Simulation summary

Formula	Symmetry	Method	Result
BaSnP2O8	C2/m	DFT-r2SCAN	unit cell volume (Z = 2) 340.9 Å³
Ni2In-type SrH2	-	DFT-PBEsol	unit cell volume (Z = 2) 79.83 Å³
TiTaCu4	Immm	PET-OMat-S (machine-learned potential)	unit cell volume 162.3 Å³; number of atoms in the cell 12
Sr2Sc2Si2O	I4/mmm	r²SCAN-L	unit cell volume (14 atoms) 311.2 Å³; volume per atom 22.23 Å³
K2LaTi2OsO9	P-3m1	r²SCAN+U	unit cell volume 179.6 Å³; number of atoms in the cell 15
Nb4Se7S	P3m1	rVV10	unit cell volume 268.5 Å³; number of formula units Z 1
C15 NdPt2	-	DFT-r2SCAN	unit cell volume (Z = 8) 466.8 Å³
RuNiAl2	P4/mmm	DFT-PBE	unit cell volume 51.61 Å³; number of atoms in the cell 4
Zn2HfO4	C2/m	DFT-HSE06	unit cell volume (14 atoms) 180.7 Å³; volume per atom 12.91 Å³
LaLuAl2O6	I-42m	DFT-PBE	unit cell volume (20 atoms) 210.9 Å³
Rb2Na2Cu2SbP	Pm	DFT-HSE06	unit cell volume 217.0 Å³; number of formula units Z 1
NaLiSe	F-43m	PET-OMAD-S+D3(BJ) (machine-learned potential)	unit cell volume (Z = 4) 250.4 Å³
NiFeIrO6	P-31c	r²SCAN+U	unit cell volume 186.7 Å³; number of formula units Z 2; volume per atom 10.37 Å³
C5H9NO6S	P-1	PET-OMAD-S+D3(BJ) (machine-learned potential)	unit cell volume (Z = 2) 407.4 Å³; volume per atom 9.258 Å³
Gd2Ir2Be	Immm	DFT-r2SCAN	unit cell volume (10 atoms) 190.8 Å³
Ru2AgNiAl4	P4mm	HISS+SOC	unit cell volume (Z = 1) 108.2 Å³
Pb5Cd2Se2Te5	R3m	DFT-r2SCAN	unit cell volume (hexagonal axes) 1313 Å³; number of atoms in the cell 42
Ga2AlP2As	Imm2	DFT-PBEsol	unit cell volume 252.1 Å³; number of atoms in the cell 12; volume per atom 21.01 Å³
Sc(IO3)(SeO3)	P3	DFT-r2SCAN	unit cell volume (9 atoms) 139.6 Å³
TlNdS2	R-3m	r²SCAN+rVV10	unit cell volume (hexagonal axes, Z = 3) 332.2 Å³
rhombohedral Ba2BiSbO6	-	r²SCAN+rVV10	unit cell volume (hexagonal axes, 30 atoms) 466.8 Å³
Ba2LaTaO6	R-3	vdW-DF2	unit cell volume (hexagonal axes, Z = 3) 518.1 Å³
WIr2Co	Ama2	DFT-HSE06	unit cell volume (16 atoms) 213.5 Å³
Sr2AgTlO4	P4/mmm	DFT-PBE	unit cell volume (8 atoms) 156.4 Å³
TmTaO4	P2/c	r²SCAN+rVV10	unit cell volume (Z = 2) 140.4 Å³
C14 ScMn2	P63/mmc	DFT-PBE	unit cell volume 168.1 Å³; number of formula units Z 4
Bi6Zn3Fe4O24	P-1	r²SCAN+U	unit cell volume (37 atoms) 503.9 Å³; volume per atom 13.62 Å³
Sr4AlSb4	P42/nmc	r²SCAN+rVV10	unit cell volume (18 atoms) 624.8 Å³; volume per atom 34.71 Å³
FeCo3Ni4	I4/mmm	DFT-r2SCAN	unit cell volume 171.7 Å³; number of atoms in the cell 16; volume per atom 10.73 Å³
Hf2TiVO8	Immm	DFT-r2SCAN	unit cell volume 270.6 Å³; number of atoms in the cell 24
NbMo2RuN4	P3m1	PET-MAD-S 1.6 (machine-learned potential)	unit cell volume (Z = 1) 81.21 Å³
LaAgPb	P63mc	DFT-PBEsol	unit cell volume 158.8 Å³; number of atoms in the cell 6